Calculated properties

Crystal, Space group, Functional, Result
antiperovskite SnY3C, -, AM05, cell volume V 113.1 Å³; number of atoms in the cell 5
Al3InS6, Cm, PBEsol, cell volume V 501.9 Å³; number of formula units Z 2